DFT results

When MnIn in P4/mmm is calculated with r²SCAN (remark: other calculations of this phase find no net moment), the total spin moment is 3.78 μB per formula unit.
When Pt2Zn in Pnma is calculated with r²SCAN, the total spin moment is 0.00 μB per formula unit.
We ran GGA-PBEsol on YCr4Fe8 in I4/mmm and found that its total spin moment is 8.79 μB per formula unit.
When dittmarite-type NH4NiPO4·H2O is calculated with r2SCAN+U+rVV10, the total spin moment is 0.00 μB per formula unit.
We ran r2SCAN+U on Tl4Cr8O25 in Cm and found that its total spin moment is 0.00 μB per formula unit.
We ran vdW-DF-cx on Pb2MnO4 in P-421c (remark: in its own antiferromagnetic order) and found that its total spin moment is 0.00 μB per formula unit.
When Mg2CrWO6 in P1 is calculated with r2SCAN+U, the total spin moment is 0.00 μB per formula unit.
We ran r2SCAN+rVV10 on Cu3GeTe4 in I-42m and found that its total spin moment is 0.00 μB per formula unit.
When La3Rh4Ge4 in Immm is calculated with r²SCAN, the total spin moment is 0.00 μB per formula unit.
When CsKLiBiO3 in P21/m is calculated with r²SCAN, the total spin moment is 0.00 μB per formula unit.
We ran r²SCAN on TaVC in Pnma and found that its total spin moment is 0.00 μB per formula unit.
When NaNpTaO6 in P-31c is calculated with r2SCAN+U, the total spin moment is 1.00 μB per formula unit.
When Mn2GeSe4 in Pnma is calculated with r²SCAN, the total spin moment is 0.00 μB per formula unit.
When KVO2(SO4) in P21/c is calculated with r2SCAN+U, the total spin moment is 0.00 μB per formula unit.
When Ni3MnO4 in Pmmm is calculated with r2SCAN+U, the total spin moment is 0.00 μB per formula unit.
When CaBe8Cd7Ge16P32 in I-4 is calculated with r2SCANh, the total spin moment is 0.00 μB per formula unit.
We ran GGA-PBEsol on RuCo3 in P-6m2 (remark: other calculations of this phase find no net moment) and found that its total spin moment is 3.98 μB per formula unit.
We ran r²SCAN on Mn4RhIr in P4/mmm and found that its total spin moment is 0.07 μB per formula unit.
When double perovskite Ca3WO6 is calculated with HSE, the total spin moment is 0.00 μB per formula unit.
We ran BEEF-vdW on WFe5Al4 in P4/mmm (remark: other calculations of this phase find no net moment) and found that its total spin moment is 1.19 μB per formula unit.
We ran r2SCANh on Cs11La13N2Se3S20 in Pm and found that its total spin moment is 0.00 μB per formula unit.
When Ca3Zn6Ga5 in Immm is calculated with r²SCAN, the total spin moment is 0.00 μB per formula unit.
We ran r2SCAN+rVV10 on Rb2NaGdH6 in Fm-3m (remark: the magnetic order is undecided) and found that its total spin moment is 0.00 μB per formula unit.
When MnRuPdAl in F-43m is calculated with mBEEF (remark: not the ground state), the total spin moment is 4.17 μB per formula unit.
We ran HSE on CuTa2O6 in P-1 (remark: other calculations of this phase find no net moment) and found that its total spin moment is 1.00 μB per formula unit.
When Tl2Sr(CO3)2 in R-3m is calculated with r²SCAN, the total spin moment is 0.00 μB per formula unit.
When ScHBr2 in Immm is calculated with r²SCAN, the total spin moment is 0.00 μB per formula unit.
We ran r2SCAN+U+rVV10 on Rb3Cd2MnBr9 in P-3m1 and found that its total spin moment is 0.00 μB per formula unit.
We ran r²SCAN on ZrTaN3 in P1 and found that its total spin moment is 0.00 μB per formula unit.
We ran r2SCANh on Te2Se in P2/c and found that its total spin moment is 0.00 μB per formula unit.
We ran GGA-PBEsol on Sc2MnGeO6 in R3 (remark: other calculations of this phase find no net moment) and found that its total spin moment is 5.0 μB per formula unit.
When BaTi8O16 in P-1 is calculated with r2SCAN+U, the total spin moment is 0.00 μB per formula unit.